When Rh6Zn5Sb in Immm is calculated with r²SCAN, the DOS at EF is 0.30 per eV per atom.

We ran HSE on Tl2HgPdCl6 in C2/m and found that its theoretical band-gap energy is 2.67 eV.

We ran r²SCAN on Sc5TiGa6 in C2/m and found that its highest spin moment in any atom-centred sphere is 1.02 Bohr magnetons.

We ran r²SCAN on NbMo2Si6 in C222 and found that its real part of the dielectric function at 633 nm is 22 and its optical dielectric constant (imaginary part, 633 nm) is 23.